First-principles data

| Formula | Symmetry | System | Functional | Result | measured |
|---|---|---|---|---|---|
| SrV$_6$O$_{11}$ | No. 194 | - | DFT-r2SCAN | E$_{hull}$ 0.0 meV per atom; cohesive energy of the solid 6.17 eV per atom; D(E$_F$) 0.40 per eV per atom; Sommerfeld constant without mass enhancement 16.9 mJ/(mol K²); volumetric mass density 5.00 g/cm^3 | - |
| dhcp Co | - | - | DFT-r2SCAN | E$_{hull}$ 23 meV per atom; cohesive energy of the solid 4.71 eV per atom; D(E$_F$) 0.63 per eV per atom; Sommerfeld constant without mass enhancement 1.49 mJ/(mol K²); volumetric mass density 9.16 g/cm^3 | Co (hcp, P63/mmc): cohesive energy 4.39 eV per atom, density 8.862 g/cm³; Co (hexagonal, P63/mmc): Sommerfeld coefficient 5.02 mJ/(mol K²) (low temperature) |
| Pt$_9$Si | No. 63 | - | PET-OMat, harmonic, on a structure that the potential relaxed and DFT didn't | upper-to-lower edge frequency ratio of the lowest phonon band gap (machine-learning potential, 1 if no gap) 1.65; vibrational zero-point energy calculated with a machine learning force field 23.8 meV per atom; S$_{vib}$ (298 K, MLIP) 410 J/(mol K) | - |
| VSnS2Se2 | P-3m1 | +2% biaxial strain in the (0001) plane, other dimensions held | PBEsol+DMFT | electronic heat capacity coefficient 33.960 mJ/(mol K²) | - |
| MoTe$_2$ | No. 11 | - | r2SCAN+rVV10, harmonic | maximum phonon frequency (r2SCAN) 281 cm-1; r2SCAN vibrational entropy at 298 K 110.1 J/(mol K); most negative phonon frequency with r2SCAN+rVV10 (imaginary shown as negative, 0 if no mode is imaginary) 0 cm-1 | MoTe2 (P63/mmc): standard entropy 115.27 J/(mol K) |
| Ti₂SiPTe₂ | P4̄m2, #115 | - | PBEsol+DMFT | electronic heat capacity coefficient 5.664 mJ/(mol K²) | - |
| SiC$_3$O$_8$ | No. 5 | - | DFT-r2SCAN | linear CTE α$_{avg}$ (300 K) 6.595 ×10⁻⁶ K⁻¹; average Grüneisen parameter at 300 K 0.807; heat capacity at 300 K under constant pressure 149.2 J/(mol K); absolute entropy at 298.15 K 110.64 J/(mol K) | - |
| V$_2$Pt$_3$S$_4$Se$_6$ | No. 156 | - | PBEsol+DMFT | electronic heat capacity coefficient 113.31 mJ/(mol K²) | - |
| TiCu$_2$ | No. 63 | - | DFT-r2SCAN | heat capacity at 50 K and constant volume 15.9 J/(mol K); heat capacity at 100 K and constant volume 43.8 J/(mol K); heat capacity at 200 K and constant volume 64.2 J/(mol K); heat capacity at 298 K and constant volume 69.6 J/(mol K); heat capacity at 600 K and constant volume 73.5 J/(mol K); heat capacity at 1000 K and constant volume 74.4 J/(mol K) | - |
| Ba$_2$AuScO$_4$ | No. 123 | - | r2SCAN, harmonic | upper edge divided by lower edge of the lowest-frequency gap in the r2SCAN phonon spectrum (set to 1 without a gap) 1.09; zero-point energy (r2SCAN) 46.9 meV per atom; r2SCAN vibrational entropy at 298 K 235.2 J/(mol K) | - |
| Ti$_2$Se | No. 194 | - | PBEsol+DMFT | electronic heat capacity coefficient 5.271 mJ/(mol K²) | - |
| TiVS$_2$Se$_2$ | No. 164 | same cell size and shape as HfVS$_2$Se$_2$ | PBEsol+DMFT | electronic heat capacity coefficient 23.562 mJ/(mol K²) | - |